With DFT (r2SCAN), we obtain for ZrNbGa2Al2 [C2/m] a total magnetic moment of 0.00 μB/formula unit. Calculations on MgMn4Se2Te3 [I-4m2] with hybrid DFT (HSE06) (remark: another spin order may be lower) yield a total magnetic moment of 20.0 μB/formula unit. With r2SCAN+D4, we obtain for NbOI2 (niobium oxide diiodide) [C2] a total magnetic moment of 0.00 μB/formula unit. With r2SCAN+rVV10, we obtain for Sr6Sb2PSe [P2_1/c] a total magnetic moment of 0.99 μB/formula unit. With DFT (PBEsol), we obtain for CrNi3 [P63/mmc] (remark: not the ground state) a total magnetic moment of 2.02 μB/formula unit. With r2SCAN+rVV10, we obtain for BeNiO3 [R-3] a total magnetic moment of 0.00 μB/formula unit. Calculations on RhCd2Pb [Fm-3m] with DFT (r2SCAN) yield a total magnetic moment of 0.00 μB/formula unit. With DFT (r2SCAN), we obtain for Zn3(BO3)2 (zinc orthoborate) [P-1] a total magnetic moment of 0.00 μB/formula unit.